Calculated properties

| crystal | symmetry | case | functional | remark | result | experiment |
|---|---|---|---|---|---|---|
| Zr₄CoZn₃ | P4/mmm | - | DFT (r2SCAN) | - | electronic DOS at the Fermi energy 0.50 per eV per atom | - |
| Ga₃Bi | Pm3̄m | - | DFT (r2SCAN) | - | lightness (L*) 92; a* coordinate in CIELAB color space 4; b* 0.00; CIELAB chroma 4 | - |
| BiFeO₃ (bismuth ferrite) | P4mm | - | PBEsol+U | has imaginary modes; without LO-TO splitting | ω_max(Γ) 620 cm^-1 | BiFeO3 (R3c): highest zone-centre phonon = 598.84 cm⁻¹ (E mode, highest Raman-active mode) |
| Sr₄AlRuO₈ | Cmmm | - | DFT (r2SCAN) | - | electron effective mass along [100] 6.0 m_e; m_e*[001] 6.9 m_e; b-axis electron effective mass 9.1 m_e | - |
| Mo₂TcSi | P4₂/mmc | - | r2SCAN+rVV10 | - | magnetic moment 0.00 μB/atom | - |
| α-ThSi2-type lanthanum disilicide | - | - | r2SCAN+rVV10 | - | ΔE_f -0.73 eV per atom | formation enthalpy = -183 kJ/mol (298 K) |
| Rb5SbO4Br2 | Amm2 | - | r2SCAN+rVV10 | - | computed minimum direct band gap with spin-orbit coupling 3.08 eV | - |
| Ca5Sn3H | I4/mcm | - | DFT (r2SCAN) | - | mean Bader effective charge Q_B of Ca 1.36 e; mean Bader effective charge Q_B of Sn -1.99 e; mean Bader effective charge Q_B of H -0.83 e | - |
| Sb16Se21S3 | P-1 | holes | r2SCAN + SOC | The undoped crystal's own electrons and holes change the coefficient by 10 μV/K or more up to 10¹⁸ per cm³ at 900 K, and the second set's often at heavier doping and lower temperature too. Those values hang on the gap, and on giving electrons and holes the same relaxation time. r2SCAN usually makes a gap too narrow | maximum PF/τ at 300 K 8.6 ×10¹⁰ W/(m K² s); maximum PF/τ at 600 K 11 ×10¹⁰ W/(m K² s); maximum PF/τ at 900 K 12 ×10¹⁰ W/(m K² s) | - |
| SrPtCuGe2 | I-4m2 | - | DFT (r2SCAN) | - | Fermi-level DOS projected onto Sr 4d orbitals (per eV per Sr atom) 0.44; Fermi-level DOS projected onto Pt 5d orbitals (per eV per Pt atom) 0.42; Fermi-level DOS projected onto Cu 3d orbitals (per eV per Cu atom) 0.17; Fermi-level DOS projected onto Ge 4s orbitals (per eV per Ge atom) 0.052; Fermi-level DOS projected onto Ge 4p orbitals (per eV per Ge atom) 0.47 | - |
| SrCaIrO6 | P-31c | - | DFT (r2SCAN) | - | site-projected magnetic moment of Ir 0.39 μ_B; site-projected magnetic moment of O 0.05 μ_B | - |
| BaBi₂B₄O₁₀ | P2₁/c | substitutional potassium on the barium site (K_Ba) | r2SCAN with HSE06 band edges | further charges may be stable | zero-phonon line for electron capture in charge state 0 3.89 eV; reorganization energy for electron capture by the q = 0 defect 1.15 eV; average phonon energy ⟨ħω⟩ for electron trapping at a defect of charge 0 86 meV; HR factor S, lower limit (e⁻ capture, charge state 0) 13.4; classical electron capture barrier ΔE_b (initial charge 0) 1.64 eV; PL peak position for radiative electron capture by the 0 charge state 2.75 eV | - |